Computed values

PbGe2Si3N8 in No. 166 by DFT (PBEsol) → unit-cell volume (hexagonal axes) 418.1 Å³, number of atoms in the cell 42, volume per atom 9.955 Å³
MgAuP in No. 194 by vdW-DF2 → unit-cell volume 122.7 Å³, number of formula units Z 2
Ti2PBr in No. 187 by DFT (PBE) → unit-cell volume (Z = 1) 68.40 Å³
InBAl2As4 in No. 6 by PET-OMat-S+D3(BJ) (machine-learned potential) → unit-cell volume 171.6 Å³, number of formula units Z 1
Cs5P2I in No. 140 by r2SCAN+rVV10 → unit-cell volume (Z = 4) 1405 Å³
CeCoC2 in Cc by r2SCAN meta-GGA → unit-cell volume (16 atoms) 204.3 Å³
Nb2Ti4Mo3 in No. 164 by r2SCAN meta-GGA → unit-cell volume (9 atoms) 148.6 Å³, volume per atom 16.51 Å³
indium monosulfide in No. 225 by DFT (PBE) → unit-cell volume 183.4 Å³, number of formula units Z 4, volume per atom 22.93 Å³
InB3Sb2As2 in Amm2 by HSE12s → unit-cell volume 306.1 Å³, number of atoms in the cell 16
Ca2Rh2Sb in No. 15 by PET-OMat-S (machine-learned potential) → unit-cell volume (Z = 4) 449.5 Å³
silica in No. 182 by HSE06 hybrid DFT → unit-cell volume (12 atoms) 191.1 Å³, volume per atom 15.93 Å³
hawleyite (cadmium sulfide) by OFR2 → unit-cell volume 200.3 Å³, number of formula units Z 4
In2LuAlS6 in No. 146 by r2SCAN meta-GGA → unit-cell volume (hexagonal axes, Z = 3) 638.8 Å³, volume per atom 21.29 Å³
LiCuIn2Te4 in No. 82 by PET-OMat-S (machine-learned potential) → unit-cell volume 518.8 Å³, number of formula units Z 2, volume per atom 32.43 Å³
Rb3NbSe2Te2 in No. 42 by r2SCAN meta-GGA → unit-cell volume (Z = 4) 1297 Å³
HgZrO3 in No. 62 by r2SCAN meta-GGA → unit-cell volume (Z = 4) 261.4 Å³
Hf3Co2Ga3 in No. 189 by PET-OMat-S (machine-learned potential) → unit-cell volume 132.0 Å³, number of atoms in the cell 8, volume per atom 16.51 Å³
K2PdAs2 in No. 63 by HSEsol → unit-cell volume 551.8 Å³, number of formula units Z 4
Cs3P7 in No. 146 by r2SCAN+rVV10 → unit-cell volume (hexagonal axes, 30 atoms) 1037 Å³
Sr3Fe2TiO9 in P4/mmm by r2SCAN meta-GGA → unit-cell volume (15 atoms) 172.2 Å³, volume per atom 11.48 Å³
dolomite CaMgC2O6 by r2SCAN+D3(BJ) → unit-cell volume (hexagonal axes, 30 atoms) 315.9 Å³
VCoSi in No. 62 by DFT (PBEsol) → unit-cell volume 141.3 Å³, number of atoms in the cell 12
FePt4 in I4/m by MACE-MPA-0 (machine-learned potential) → unit-cell volume 150.5 Å³, number of atoms in the cell 10, volume per atom 15.05 Å³
Pd5Pt2Au2 in P-1 by r2SCAN meta-GGA → unit-cell volume (Z = 1) 140.1 Å³
CuCo2Ni in No. 25 by vdW-DF-C09 → unit-cell volume 42.68 Å³, number of atoms in the cell 4
Ca2GaReO6 in No. 14 by r2SCAN meta-GGA → unit-cell volume (20 atoms) 225.2 Å³
β-Zn2V2O7 in C2/m by PET-OMAD-S (machine-learned potential) (remark: doubtful: it relaxed to a cell whose proportions differ from the given one's by over 8%) → unit-cell volume 263.4 Å³, number of atoms in the cell 22
PdAuBi8 in C222 by vdW-DF-C09 → unit-cell volume 571.3 Å³, number of formula units Z 2
Ir2RhZn in No. 119 by SevenNet-0 (machine-learned potential) → unit-cell volume 114.0 Å³, number of atoms in the cell 8
CuMgSe2 in No. 156 by r2SCAN meta-GGA → unit-cell volume (4 atoms) 93.04 Å³
half-Heusler UPtSn by r2SCAN+rVV10 → unit-cell volume (Z = 4) 292.2 Å³
ZrW3Si2 in No. 42 by DFT (PBEsol) → unit-cell volume (24 atoms) 366.3 Å³